[PET-MAD-S 1.6 (machine-learned potential)] BaY₂ZnSe₅ in I4/mcm, no. 140: minimum optical phonon frequency ω_min at the Γ point (imaginary modes negative) = 55.71 cm⁻¹
[r2SCAN+rVV10] orthorhombic Sr₂Si(001) deposited on rhombohedral RbLuO₂(101̄1): separation work = 0.70 J/m^2, minimum distance across the interface d_min = 2.44 angstrom, interface dipole = 3.13 eV